DFT results

| Compound | Symmetry | Theory | Result |
|---|---|---|---|
| KSbTeO6 | P-31c, trigonal | DFT (r2SCAN) | unit-cell volume (18 atoms) 285.1 Å³; volume per atom 15.84 Å³ |
| V8Hg | I4/mmm, tetragonal | DFT (r2SCAN) | unit cell volume 253.3 Å³; number of formula units Z 2; volume per atom 14.07 Å³ |